First-principles data

PBE gives NaSbF₆ (space group R3̄) a cell volume V (hexagonal axes, 24 atoms) of 439.0 Å³. PBEsol gives PbAgBaNaSe₄ (space group I4̄) a cell volume V (16 atoms) of 459.4 Å³.